DFT results

- BaPtZn2 (space group R-3m): TM E_f -0.4 eV/atom